Computed values

AcCuGa6 in P4/mmm / r²SCAN / interband contribution to ε2 at 3 eV: 22 / interband contribution to ε2 at 5 eV: 6.0
ErPdGa in Pnma / r²SCAN / interband contribution to ε2 at 0.5 eV: 75 / interband contribution to ε2 at 0.75 eV: 61 / interband contribution to ε2 at 1 eV: 36 / interband contribution to ε2 at 1.25 eV: 26 / interband contribution to ε2 at 1.5 eV: 20 / interband contribution to ε2 at 2 eV: 14